Simulation summary

tetragonal Zn2SnCdTe4 (I-4) was studied in vdW-DF-cx, where its min. optical phonon freq. at Γ (imag. as negative) equals 18.53 cm^-1.

trigonal Bi2UO6 (P-3m1) (+3% biaxial strain in the (0001) plane, other dimensions held) was studied in DFT-r2SCAN, where its min. optical phonon freq. at Γ (imag. as negative) equals 46.65 cm^-1, its mean high-frequency relative permittivity equals 7.086, its orientationally averaged refractive index in the long-wavelength limit equals 2.662 and its optical birefringence (extraordinary minus ordinary) equals -0.093.

tetragonal Ca4RbP2As (P4/mmm) was studied in DFT (LDA), where its min. optical phonon freq. at Γ (imag. as negative) equals -28.59 cm^-1.

Within DFT-PBEsol, orthorhombic CuCoW2 (Pmm2) is found to have a min. optical phonon freq. at Γ (imag. as negative) of 52.12 cm^-1.

Within DFT-PBEsol, monoclinic AgCuB2S2Se2 (C2) (-1.6% biaxial strain in the (010) plane) is found to have a min. optical phonon freq. at Γ (imag. as negative) of 40.00 cm^-1, a mean high-frequency relative permittivity of 9.345 and an orientationally averaged refractive index in the long-wavelength limit of 3.057.

Within DFT-PBEsol, orthorhombic TiMgN2 (Pmmn) is found to have a min. optical phonon freq. at Γ (imag. as negative) of -176.1 cm^-1.

Within DFT-PBEsol, tetragonal Fe2Mn4GeSi (P-4m2) (at 4 GPa) (remark: doubtful) is found to have a min. optical phonon freq. at Γ (imag. as negative) of 159.3 cm^-1.

Within rev-vdW-DF2, Zr2SiPTe2 (P-4m2) is found to have a min. optical phonon freq. at Γ (imag. as negative) of 64.19 cm^-1.